Simulation summary

- Sc2CO (R-3m): G0W0 from HSE06 with spin-orbit coupling signed inversion gap at the G0W0 level (negative when bands are inverted) 1.14 eV, G₀W₀ margin of the topological class 1.14 eV
- antiperovskite PbSr3O: G0W0 from HSE06 with spin-orbit coupling signed inversion gap at the G0W0 level (negative when bands are inverted) -0.06 eV, G₀W₀ margin of the topological class 0.06 eV, lasting inversion energy from one-shot GW 0.00 eV